PBEsol run on tetragonal Sc2TcAg2 (space group I4/mmm, tetragonal) finished: M_tot per f.u. = 0.00 μB
r2SCAN run on Cs2LiVO4 (space group Pmn21) finished: M_tot per f.u. = 0.00 μB
PBE+U run on Cs2RbCoF5 (space group P4/mbm) (remark: another spin order may be lower) finished: M_tot per f.u. = 3.00 μB
PBEsol run on hexagonal Cr8IrC7 (space group P-6m2, hexagonal) finished: M_tot per f.u. = 0.00 μB
HSE06+D3 run on trigonal CaMg2Bi2 (space group P-3m1, trigonal) finished: M_tot per f.u. = 0.00 μB
r2SCAN run on tetragonal HgZnS2 (space group I-42d, tetragonal) finished: M_tot per f.u. = 0.00 μB
PBEsol run on tetragonal Ca2Fe2OS2F2 (space group I4/mmm, tetragonal) (remark: doubtful; another spin order may be lower) finished: M_tot per f.u. = 6.20 μB
r2SCAN run on rhombohedral La2Pd3Zn14 (space group R-3m, rhombohedral) finished: M_tot per f.u. = 0.00 μB
PBEsol+D3(BJ)+U run on hexagonal CaMg6Gd (space group P-6m2, hexagonal) (remark: another spin order may be lower) finished: M_tot per f.u. = 8.08 μB
PBE+D3(BJ) run on tetragonal Fe2SeTe (space group P4/nmm, tetragonal) (remark: another spin order may be lower) finished: M_tot per f.u. = 3.70 μB
r2SCAN run on Sc5PS4 (space group Immm) finished: M_tot per f.u. = 0.00 μB
r2SCAN run on V2Mo3Zn8Al7 (space group I4/mmm) finished: M_tot per f.u. = 0.61 μB
PBE run on TaBeB (space group Pnma) finished: M_tot per f.u. = 0.00 μB
r2SCAN run on orthorhombic Sr2Cu2O5 (space group Ima2, orthorhombic) finished: M_tot per f.u. = 0.00 μB
r²SCAN+rVV10 run on orthorhombic TiMoB2 (space group Amm2, orthorhombic) finished: M_tot per f.u. = 0.00 μB
r2SCAN run on tetragonal WFe5B2 (space group I4/mcm, tetragonal) finished: M_tot per f.u. = 0.00 μB
HSE06 run on cubic Cd3In2Si3O12 (space group Ia-3d, cubic) finished: M_tot per f.u. = 0.00 μB
r2SCAN run on Ag3CuF6 (space group P21/c) finished: M_tot per f.u. = 0.00 μB
r2SCAN run on hexagonal Y4InN3 (space group P6_3/mmc, hexagonal) finished: M_tot per f.u. = 0.00 μB
r²SCAN+rVV10 run on trigonal K2PbCl6 (space group P-3, trigonal) finished: M_tot per f.u. = 0.00 μB
r2SCAN run on orthorhombic TlCdHfF7 (space group Cmcm, orthorhombic) finished: M_tot per f.u. = 0.00 μB
r2SCAN run on orthorhombic La3ScMg2 (space group Cmmm, orthorhombic) finished: M_tot per f.u. = 0.26 μB
r²SCAN+rVV10 run on U(BH4)4 (space group I422) (remark: the magnetic order is undecided) finished: M_tot per f.u. = 2.00 μB
r2SCAN run on tetragonal Cs2Rb2Al5F19 (space group P4/mmm, tetragonal) finished: M_tot per f.u. = 0.00 μB